First-principles data

We ran PET-MAD-S 1.6 (machine-learned potential) on CuSn2As3 [Cc, No. 9] and found that its bulk modulus K is 59 GPa.